First-principles data

crystal	symmetry	system	method	remark	result
two-layer pseudowollastonite (calcium metasilicate)	-	+2% biaxial strain in the (001) plane	DFT-PBEsol	without LO-TO splitting	top zone-centre optical mode 1138 cm⁻¹
YBi3Cr4O12	Pm	-	r2SCAN+U	-	hole effective mass at 8 degrees from the direction perpendicular to the ab plane 1.3 m_0; hole mass 8° off the a-axis 2.0 m_0; effective mass of holes in the b direction 6.7 m_0